Computed values

Crystal, Space group, Method, Hybrid-DFT (HSE06) adsorption energy for *O [eV]
monoclinic Hf₃N₄Sc₂(312̄) surface, "C2/m, no. 12", the study of adsorption in HSE06 (starting from r2SCAN's structures), -2.923